Computed values

[r²SCAN+U] LaCrMoO6 (P-31c): electric field gradient (EFG) V_zz at oxygen nuclei = -1.70 ×10²¹ V/m², quadrupole asymmetry parameter for oxygen = 0.43, size of the O NMR quadrupolar coupling C_Q = 1.05 MHz, maximum oxygen nuclear quadrupole resonance (NQR) frequency = 0.305 MHz
[r²SCAN] Ta5Mo4Cr (P4/mmm, no. 123): electric field gradient (EFG) V_zz at chromium nuclei = -1.17 ×10²¹ V/m², quadrupole asymmetry parameter for chromium = 0.00, size of the Cr NMR quadrupolar coupling C_Q = 4.25 MHz, maximum chromium nuclear quadrupole resonance (NQR) frequency = 2.13 MHz
[r²SCAN] KCu2Sc3Se6 (C2/m): electric field gradient (EFG) V_zz at potassium nuclei = -1.62 ×10²¹ V/m², quadrupole asymmetry parameter for potassium = 0.48, size of the K NMR quadrupolar coupling C_Q = 2.37 MHz, maximum potassium nuclear quadrupole resonance (NQR) frequency = 1.23 MHz, electric field gradient (EFG) V_zz at copper nuclei = 2.07 ×10²¹ V/m², quadrupole asymmetry parameter for copper = 0.82
[r²SCAN+rVV10] ScPuBr4 (P-1): electric field gradient (EFG) V_zz at scandium nuclei = -2.42 ×10²¹ V/m², quadrupole asymmetry parameter for scandium = 0.79, size of the Sc NMR quadrupolar coupling C_Q = 12.8 MHz, maximum scandium nuclear quadrupole resonance (NQR) frequency = 2.57 MHz
[r²SCAN] ZnTiN2 (P3m1): electric field gradient (EFG) V_zz at zinc nuclei = -5.52 ×10²¹ V/m², quadrupole asymmetry parameter for zinc = 0.00, size of the Zn NMR quadrupolar coupling C_Q = 16.3 MHz, maximum zinc nuclear quadrupole resonance (NQR) frequency = 4.88 MHz, electric field gradient (EFG) V_zz at titanium nuclei = 2.54 ×10²¹ V/m², quadrupole asymmetry parameter for titanium = 0.00
[r²SCAN+U] NaCu3Ru4O12 (Im-3, no. 204): electric field gradient (EFG) V_zz at sodium nuclei = 0.00 ×10²¹ V/m², electric field gradient (EFG) V_zz at copper nuclei = -8.39 ×10²¹ V/m², quadrupole asymmetry parameter for copper = 0.17, size of the Cu NMR quadrupolar coupling C_Q = 44.7 MHz, maximum copper nuclear quadrupole resonance (NQR) frequency = 22.4 MHz, electric field gradient (EFG) V_zz at ruthenium nuclei = -0.91 ×10²¹ V/m²
[r²SCAN+rVV10] CsK2TlI4 (P2/m, no. 10): electric field gradient (EFG) V_zz at cesium nuclei = 1.74 ×10²¹ V/m², quadrupole asymmetry parameter for cesium = 0.80, size of the Cs NMR quadrupolar coupling C_Q = 0.144 MHz, maximum cesium nuclear quadrupole resonance (NQR) frequency = 0.029 MHz, electric field gradient (EFG) V_zz at thallium nuclei = -1.77 ×10²¹ V/m², quadrupole asymmetry parameter for thallium = 0.61
[r²SCAN+rVV10] RbAgTiTe3 (P21/m, no. 11): electric field gradient (EFG) V_zz at titanium nuclei = -2.63 ×10²¹ V/m², quadrupole asymmetry parameter for titanium = 0.04, size of the Ti NMR quadrupolar coupling C_Q = 15.7 MHz, maximum titanium nuclear quadrupole resonance (NQR) frequency = 3.37 MHz
[r²SCAN+U] Li2Mn(AsO4)(CO3) (P21/m, no. 11): electric field gradient (EFG) V_zz at lithium nuclei = -0.134 ×10²¹ V/m², quadrupole asymmetry parameter for lithium = 0.81, size of the Li NMR quadrupolar coupling C_Q = 0.130 MHz, maximum lithium nuclear quadrupole resonance (NQR) frequency = 0.072 MHz, electric field gradient (EFG) V_zz at manganese nuclei = 2.46 ×10²¹ V/m², quadrupole asymmetry parameter for manganese = 0.17
[r²SCAN] Ba3Pd2Sn2 (Pbcm, no. 57): electric field gradient (EFG) V_zz at palladium nuclei = 13.9 ×10²¹ V/m², quadrupole asymmetry parameter for palladium = 0.41, size of the Pd NMR quadrupolar coupling C_Q = 221 MHz, maximum palladium nuclear quadrupole resonance (NQR) frequency = 64.4 MHz
[r²SCAN+rVV10] Ta2CSe2 (P-3m1): electric field gradient (EFG) V_zz at tantalum nuclei = -7.66 ×10²¹ V/m², quadrupole asymmetry parameter for tantalum = 0.00, size of the Ta NMR quadrupolar coupling C_Q = 587 MHz, maximum tantalum nuclear quadrupole resonance (NQR) frequency = 126 MHz, electric field gradient (EFG) V_zz at carbon nuclei = 0.05 ×10²¹ V/m², quadrupole asymmetry parameter for carbon = 0.00
[r²SCAN+rVV10] BaCaLa2Se4 (P2/m): electric field gradient (EFG) V_zz at barium nuclei = 2.22 ×10²¹ V/m², quadrupole asymmetry parameter for barium = 0.55, size of the Ba NMR quadrupolar coupling C_Q = 12.7 MHz, maximum barium nuclear quadrupole resonance (NQR) frequency = 6.64 MHz, electric field gradient (EFG) V_zz at calcium nuclei = 0.26 ×10²¹ V/m², quadrupole asymmetry parameter for calcium = 0.69
[r²SCAN] Ti4Rh5In (P4/mmm, no. 123): electric field gradient (EFG) V_zz at indium nuclei = -6.86 ×10²¹ V/m², quadrupole asymmetry parameter for indium = 0.00, size of the In NMR quadrupolar coupling C_Q = 128 MHz, maximum indium nuclear quadrupole resonance (NQR) frequency = 21.4 MHz
[r²SCAN+rVV10] C6H9BrINO (P21/c, no. 14): electric field gradient (EFG) V_zz at bromine nuclei = -3.15 ×10²¹ V/m², quadrupole asymmetry parameter for bromine = 0.49, size of the Br NMR quadrupolar coupling C_Q = 23.5 MHz, maximum bromine nuclear quadrupole resonance (NQR) frequency = 12.2 MHz
[r²SCAN+rVV10] YSbSe3 (P21/m, no. 11): electric field gradient (EFG) V_zz at yttrium nuclei = 2.34 ×10²¹ V/m², quadrupole asymmetry parameter for yttrium = 0.22, electric field gradient (EFG) V_zz at antimony nuclei = -9.81 ×10²¹ V/m², quadrupole asymmetry parameter for antimony = 0.00, size of the Sb NMR quadrupolar coupling C_Q = 129 MHz, maximum antimony nuclear quadrupole resonance (NQR) frequency = 38.7 MHz
[r²SCAN+U+rVV10] In2TiBr2Cl4 (C2/m): electric field gradient (EFG) V_zz at indium nuclei = 1.52 ×10²¹ V/m², quadrupole asymmetry parameter for indium = 0.17, size of the In NMR quadrupolar coupling C_Q = 28.4 MHz, maximum indium nuclear quadrupole resonance (NQR) frequency = 4.73 MHz, electric field gradient (EFG) V_zz at titanium nuclei = 2.54 ×10²¹ V/m², quadrupole asymmetry parameter for titanium = 0.08